Computed values

DFT-PBEsol gives monoclinic CuIr2Zr2 (C2/c, monoclinic) a unit-cell volume of 333.1 Å³ and a number of atoms in the cell of 20.
DFT-PBEsol predicts that In6Se3S5 (Cm) has a unit-cell volume (28 atoms) of 695.8 Å³ and a volume per atom of 24.85 Å³.
PET-OMAD-S (machine-learned potential) gives β-quartz SiO2 a unit-cell volume (9 atoms) of 124.7 Å³ and a volume per atom of 13.86 Å³.
r2SCAN+rVV10 predicts that HoGaBr6 (R-3m) has a unit-cell volume (hexagonal axes) of 1044 Å³, a number of atoms in the cell of 24 and a volume per atom of 43.50 Å³.
DFT-PBEsol predicts that trigonal AlInAsSb (P3m1, trigonal) has a unit-cell volume of 114.0 Å³, a number of formula units Z of 1 and a volume per atom of 28.49 Å³.
DFT-HSE06 gives rhombohedral TiCdBr6 (R-3, rhombohedral) a unit-cell volume (hexagonal axes) of 690.9 Å³, a number of formula units Z of 3 and a volume per atom of 28.79 Å³.
r2SCAN+rVV10 predicts that tetragonal ScAuTe2 (P-421m, tetragonal) has a unit-cell volume (Z = 2) of 205.0 Å³.
PET-OMat-S (machine-learned potential) gives monoclinic Ni4GeSi3 (Pm, monoclinic) a unit-cell volume of 99.96 Å³ and a number of formula units Z of 1.
DFT-r2SCAN gives kesterite-type HgCu2GeS4 a unit-cell volume of 319.2 Å³, a number of atoms in the cell of 16 and a volume per atom of 19.95 Å³.
PET-OMAD-S (machine-learned potential) predicts that tetragonal V3B2 (P4/mbm, tetragonal) has a unit-cell volume (Z = 2) of 96.16 Å³ and a volume per atom of 9.616 Å³.
r2SCAN+rVV10 predicts that monoclinic C10H20O2 (P21, monoclinic) has a unit-cell volume of 489.6 Å³ and a number of formula units Z of 2.
DFT-r2SCAN gives rhombohedral AlTi2C (R-3m, rhombohedral) a unit-cell volume (hexagonal axes, 12 atoms) of 167.1 Å³.